DFT results

Within PBEsol+DMFT, Ti6Al2C in Fm-3m is found to have a largest screened d-shell local moment in the paramagnetic phase of 0.272 Bohr magnetons, a max. d-shell μ_inst of 1.635 Bohr magnetons and an effective mass enhancement of 1.238.
ScAlO3 perovskite in Pnma was studied in r2SCAN with the gap of HSE06, with independent particles, where its highest principal refractive index n_max (λ → ∞) equals 1.95 and its single-oscillator energy E_0 equals 10.8 eV.
Within r2SCAN+rVV10, the (0001) face of AcMg2Bi2 in P-3m1 is found to have a surface energy σ of 0.58 J m⁻².
K3Na2I3Br2 in I4/mmm was studied in r2SCAN+rVV10, where its formation energy relative to the convex hull equals 81 meV per atom, its cohesive energy (E_coh) equals 2.89 eV per atom, its mass density equals 2.95 g/cm³ and its formation enthalpy with spin-orbit coupling equals -1.645 eV per atom.
Within hybrid DFT (HSE06), HAlSeO5 in C2/c (on the lattice of HAlSO5) is found to have a calculated E_g (direct) of 5.721 eV.
Substitutional Zr on the C site in Si2(CN2)N2 in Aea2 was studied in DD-RSH-CAM, where its (+1/+2) thermodynamic transition level above the valence band edge equals 1.22 eV, its (+1/+2) thermodynamic transition level below the conduction band edge equals 6.25 eV, its (0/+1) thermodynamic transition level above the valence band edge equals 2.90 eV and its donor ionization energy (0/+1) equals 4.57 eV.
Te in P3121 (+1% uniaxial strain along [0001]) was studied in DFT (PBEsol) (remark: doubtful: it relaxed to a cell whose proportions differ from the given one's by over 8%), where its lowest optical phonon frequency at Γ (imaginary shown as negative) equals 80.55 cm-1.
Within WC, HfW2SiC4 in P3m1 is found to have a DOS within ~0.2 eV of E_F of 0.233 states/eV per atom.
rocksalt LuBi was studied in r2SCAN+rVV10, where its Lu 5d projected DOS at the Fermi level (states/eV per Lu atom) equals 0.15, its Lu 4f projected DOS at the Fermi level (states/eV per Lu atom) equals 0.001, its Bi 6s projected DOS at the Fermi level (states/eV per Bi atom) equals 0.001 and its Bi 6p projected DOS at the Fermi level (states/eV per Bi atom) equals 0.075.
Within r2SCAN+rVV10, a-(ZrO2)0.606(Nb2O5)0.212(TiO2)0.182 (remark: a learned potential made the glass; this method failed its lab check; its conductivities tend to be low) is found to have an Allen–Feldman thermal conductivity κ_AF at 300 K of 0.983 W/(m·K) and a thermal diffusivity D at T = 300 K of 0.398 mm²/s.
Substitutional Mg on the Al site in alpha-AlF3 in R-3c was studied in hybrid DFT (HSE06) (remark: further charges may be stable), where its ZPL of the conduction-band-to-defect transition (initial charge state 0) equals 9.28 eV, its relaxation energy for electron capture in charge state 0 equals 2.74 eV, its average vibrational quantum for electron capture by a centre of charge 0 equals 62 meV, its Huang–Rhys factor (lower bound) for electron capture in the 0 charge state equals 44.5, its classical barrier height E_b for radiationless electron capture at defect charge 0 equals 3.90 eV and its emission peak energy for radiative electron capture in charge state 0 equals 6.54 eV.
BaIn2O4 in P21/c was studied in DFT (r2SCAN), where its static dielectric constant κ equals 21.7.
Within DFT (r2SCAN), Cs4CaMg3F12 in R-3m (at 300 K) is found to have a phonon frequency at 50% of cumulative κ_lat (grain size 100 nm) of 47 cm-1 and a phonon frequency at 90% of cumulative κ_lat (grain size 100 nm) of 241 cm-1.
Within hybrid DFT (HSE06), C13H12Cl2O5 in P21 is found to have a calculated E_g of 3.83 eV.
Ca3InO in P63/mmc was studied in DFT (r2SCAN), where its formation enthalpy equals -1.55 eV per atom.
Cs2AgBiBr6 in Fm-3m was studied in DFT (r2SCAN) (remark: the highest polar mode's), where its zone-center TO phonon frequency equals 138 cm-1.